DFT results

Crystal  Space group  Case  Method  Remark  Result
zinc-blende cadmium monosulfide  F-43m  Mo interstitial defect (Mo_{i})  r2SCAN with HSE06 band edges  further charges may be stable  relaxation energy E_rel (electron capture, initial charge +3) 0.54 eV; emission FWHM at room temperature for electron capture in charge state +3 0.41 eV
tetragonal perovskite barium metatitanate  -  Si incorporated on the O sublattice (SiO), Wyck. 1b, frac. coords. 0.5 0.5 0.04  r2SCAN with HSE06 band edges  further charges may be stable; By its imaginary polar vibration the perfect crystal would distort at 0 K, and these numbers are for the undistorted form  reorganisation energy λ for hole capture by a centre of charge +3 1.33 eV; average vibrational quantum for hole capture by a center of charge +3 49 meV; emission linewidth at room temperature for hole capture by the +3 charge state 0.70 eV
B8 baria  -  C incorporated on the O sublattice (CO)  r2SCAN with HSE06 band edges  -  reorganisation energy λ for hole capture by a centre of charge 0 0.97 eV; average vibrational quantum for hole capture by a center of charge 0 22 meV; Huang–Rhys factor S (lower bound, hole capture, q = 0) 44.3
lead(II) titanate (PbTiO3)  C2/c  O monovacancy (VO), Wyck. 8f, x/a = 0.1, y/b = 0.32, z/c = 0.42  r2SCAN with HSE06 band edges  further charges may be stable  reorganisation energy λ for hole capture by a centre of charge 0 0.78 eV; average vibrational quantum for hole capture by a center of charge 0 42 meV; Huang–Rhys factor S (lower bound, hole capture, q = 0) 18.4; ΔE_b (classical, nonradiative hole capture, q = 0) 1.43 eV; PL peak position for radiative hole capture by the 0 charge state 2.11 eV; emission linewidth at room temperature for hole capture by the 0 charge state 0.52 eV
Sr2RhTaO6  I4/m  Rh on Ta's site  r2SCAN with HSE06 band edges  further charges may be stable  reorganisation energy λ for hole capture by a centre of charge -2 0.39 eV; average vibrational quantum for hole capture by a center of charge -2 40 meV; Huang–Rhys factor S (lower bound, hole capture, q = -2) 9.6